compound, space group, method, result
BaPbHgO2Br2, Cm, PBEsol, cell volume 339.5 Å³; number of atoms in the cell 14
AuAgBr5, C2/m, rev-vdW-DF2, cell volume (14 atoms) 443.3 Å³